First-principles data

According to PBEsol, Cu2CdSiSe2Te2 [Fmm2, no. 42] has a conventional cell volume of 784.8 Å³ and a number of atoms in the cell of 32.
According to PET-MAD-S 1.6 (machine-learned potential), rock-salt lithium chloride has a conventional cell volume of 134.2 Å³ and a number of formula units Z of 4.
At the r2SCAN level, MnCoAlSi [Pmmm] shows a conventional cell volume (Z = 1) of 44.44 Å³.
At the TM level, Cd2Hg2S3Te [Pmmm, no. 47] shows a unit cell volume of 177.5 Å³ and a number of formula units Z of 1.
At the MACE-MPA-0 (machine-learned potential) level, CuAg2InP2O8 [C2/m, no. 12] shows a volume of the unit cell of 360.8 Å³ and a number of formula units Z of 2.
According to MACE-MPA-0 (machine-learned potential), LaAlTa2O8 [Cm, no. 8] has a unit cell volume (24 atoms) of 355.6 Å³.
According to r2SCAN0, uranium diboride (UB2) [P6/mmm, no. 191] has a unit-cell volume (Z = 1) of 33.96 Å³.
At the PBEsol level, Al4In3Ga [P4/mmm, no. 123] shows a unit cell volume of 160.4 Å³ and a number of formula units Z of 1.
According to r2SCAN+rVV10, Zr2Ti3BSb3 [P63/mcm] has a unit cell volume of 330.1 Å³ and a number of atoms in the cell of 18.
According to LDA, CaAu2Al [P63/mmc] has a cell volume V of 155.6 Å³, a number of formula units Z of 2 and a volume per atom of 19.45 Å³.
At the r2SCAN level, Sr6In5Al [Cmmm, no. 65] shows a unit-cell volume of 790.6 Å³ and a number of formula units Z of 2.
According to r2SCAN, RuCu4Zn2 [R-3m, no. 166] has a volume of the unit cell (hexagonal axes, 21 atoms) of 258.9 Å³ and a volume per atom of 12.33 Å³.
According to revPBE+D3, α-titanium(III) oxide has a cell volume V (hexagonal axes) of 307.5 Å³ and a number of formula units Z of 6.
At the r2SCAN level, Ba2LaInSe5 [Cmc21, no. 36] shows a cell volume V (Z = 4) of 1140 Å³.
At the PET-OMat-S (machine-learned potential) level, Li2SiSSe2 [Imm2, no. 44] shows a volume of the unit cell (Z = 2) of 261.0 Å³.
At the r2SCAN+rVV10 level, InGaN2 [Pna21] shows a cell volume of 211.4 Å³ and a number of formula units Z of 4.
At the r2SCAN level, CsCl-type LiHg shows a cell volume of 35.86 Å³ and a number of atoms in the cell of 2.
According to r2SCAN+U, lead chromate (PbCrO4) [I41/a, no. 88] has a unit-cell volume (24 atoms) of 335.3 Å³.
At the r2SCAN level, Gd3Al5O12 garnet shows a conventional cell volume (Z = 8) of 1774 Å³.
According to LDA, MgHgSn2As3P [P1] has a unit cell volume of 214.0 Å³ and a number of atoms in the cell of 8.
According to HSE03, Cu2FeI4 [I-42m, no. 121] has a unit cell volume (14 atoms) of 463.5 Å³.
According to PBEsol, thulium oxysulfide (Tm2O2S) [P-3m1, no. 164] has a cell volume of 77.07 Å³ and a number of atoms in the cell of 5.
According to r2SCAN, PbTi2O6 [Pbcn, no. 60] has a conventional cell volume (Z = 4) of 405.0 Å³.
At the SevenNet-0+D3(BJ) (machine-learned potential) level, zinc-blende gallium nitride [F-43m, no. 216] shows a unit-cell volume of 92.15 Å³ and a number of atoms in the cell of 8.
At the r2SCAN level, Fe6CoSi [R-3m, no. 166] shows a unit cell volume (hexagonal axes) of 275.3 Å³ and a number of atoms in the cell of 24.
According to r2SCANh, Rb2Ra2O3 [C2/m, no. 12] has a conventional cell volume (14 atoms) of 378.8 Å³.
According to r2SCAN+rVV10, niobium pentaiodide (NbI5) [P-1, no. 2] has a cell volume of 462.0 Å³, a number of formula units Z of 2 and a volume per atom of 38.50 Å³.
At the r2SCAN+rVV10 level, Nb2PdSe6 [C2/m, no. 12] shows a volume of the conventional unit cell (Z = 2) of 399.8 Å³ and a volume per atom of 22.21 Å³.
At the r2SCAN0 level, Magnéli phase tetravanadium heptoxide shows a cell volume (Z = 2) of 219.6 Å³.
At the MACE-MPA-0+D3(BJ) (machine-learned potential) level, La2WN4 [Fddd] shows a unit cell volume of 948.8 Å³, a number of formula units Z of 8 and a volume per atom of 16.94 Å³.
At the r2SCAN level, TaPt2Al2Ge [I4/mmm] shows a unit cell volume (24 atoms) of 366.2 Å³.
According to LDA, Nb2S3Se [P3m1, no. 156] has a unit cell volume of 114.9 Å³ and a number of formula units Z of 1.